DFT results

1. HfSi₂O₆ in C222, orthorhombic: PBE volume of the unit cell 310.8 Å³, number of formula units Z 2
2. AlB₃N₄ in P6̄m2, hexagonal: r²SCAN+D3(BJ) unit cell volume 85.43 Å³, number of formula units Z 1, volume per atom 10.68 Å³
3. Cr2TaNbO8 in Imm2: PBEsol volume of the conventional unit cell (24 atoms) 256.6 Å³, volume per atom 10.69 Å³
4. Y4BiS2 in Cmcm: r²SCAN+rVV10 unit cell volume 699.4 Å³, number of formula units Z 4
5. NiPtPd8Bi2 in C2/m: PBEsol unit-cell volume 377.2 Å³, number of atoms in the cell 24
6. rhombohedral BiAlO3 in R3c: r2SCAN unit cell volume (hexagonal axes, Z = 6) 333.9 Å³
7. Ca₃VRhO₆ in R3̄c, rhombohedral: PBE+U cell volume V (hexagonal axes) 805.2 Å³, number of formula units Z 6
8. MgHgZn₂Te₄ in Fmm2, orthorhombic: SG4 unit cell volume (32 atoms) 983.6 Å³, volume per atom 30.74 Å³
9. PbHfS3 in R-3: HSE06 unit cell volume (hexagonal axes, 30 atoms) 753.5 Å³, volume per atom 25.12 Å³
10. SrLaTa2O3N3 in P1: HSE06 cell volume V 263.2 Å³, number of formula units Z 2
11. Zn₂Hf₂BiSb in Imma, orthorhombic: r2SCAN unit cell volume (Z = 4) 519.6 Å³, volume per atom 21.65 Å³
12. NiCu₂Al₃ in P3̄m1, trigonal: revTPSS unit cell volume (6 atoms) 74.40 Å³